{"formula": "K3AgSe2", "sg": "R-3c", "xc": "r2SCAN+rVV10", "mean K Bader volume [Å³]": 24.1, "mean Ag Bader volume [Å³]": 35.0, "mean Se Bader volume [Å³]": 48.3}
{"formula": "B2HoRu", "sg": "Pnma, no. 62", "xc": "r2SCAN", "mean Ho Bader volume [Å³]": 13.9, "mean Ru Bader volume [Å³]": 16.7, "mean B Bader volume [Å³]": 9.2}
{"formula": "C14H18Br2N2S2", "sg": "P-1, no. 2", "xc": "r2SCAN+rVV10", "mean C Bader volume [Å³]": 8.8, "mean H Bader volume [Å³]": 7.1, "mean N Bader volume [Å³]": 15.6, "mean S Bader volume [Å³]": 23.2, "mean Br Bader volume [Å³]": 33.0}
{"formula": "NbRh2Pt", "sg": "P4/mmm", "xc": "r2SCAN", "mean Nb Bader volume [Å³]": 11.8, "mean Rh Bader volume [Å³]": 15.0, "mean Pt Bader volume [Å³]": 17.4}
{"formula": "FeHf2Rh", "sg": "P4/mmm, no. 123", "xc": "r2SCAN", "mean Hf Bader volume [Å³]": 13.8, "mean Fe Bader volume [Å³]": 17.2, "mean Rh Bader volume [Å³]": 21.1}
{"formula": "Ga2MoO6", "sg": "P4_2/mnm, no. 136", "xc": "r2SCAN", "mean Ga Bader volume [Å³]": 6.9, "mean Mo Bader volume [Å³]": 8.3, "mean O Bader volume [Å³]": 11.8}
{"formula": "La2NiSb", "sg": "Pnma, no. 62", "xc": "r2SCAN+rVV10", "mean La Bader volume [Å³]": 25.9, "mean Ni Bader volume [Å³]": 18.7, "mean Sb Bader volume [Å³]": 39.8}
{"formula": "Au2RhIn", "sg": "I-4m2", "xc": "r2SCAN", "mean Au Bader volume [Å³]": 18.4, "mean Rh Bader volume [Å³]": 16.8, "mean In Bader volume [Å³]": 14.5}
{"formula": "Mo2O6TiV", "sg": "R3, no. 146", "xc": "r2SCAN+U", "mean Ti Bader volume [Å³]": 7.0, "mean V Bader volume [Å³]": 9.4, "mean Mo Bader volume [Å³]": 12.4, "mean O Bader volume [Å³]": 11.9}
{"formula": "AuCs2CuH6", "sg": "I4/mmm, no. 139", "xc": "r2SCAN", "mean Cs Bader volume [Å³]": 36.5, "mean Cu Bader volume [Å³]": 22.0, "mean Au Bader volume [Å³]": 26.7, "mean H Bader volume [Å³]": 9.6}
{"formula": "Ca2Fe2NSi2", "sg": "C2/m, no. 12", "xc": "r2SCAN", "mean Ca Bader volume [Å³]": 12.9, "mean Fe Bader volume [Å³]": 14.0, "mean Si Bader volume [Å³]": 22.3, "mean N Bader volume [Å³]": 14.1}
{"formula": "IMo3S3", "sg": "R-3, no. 148", "xc": "r2SCAN", "mean Mo Bader volume [Å³]": 13.5, "mean S Bader volume [Å³]": 23.5, "mean I Bader volume [Å³]": 35.1}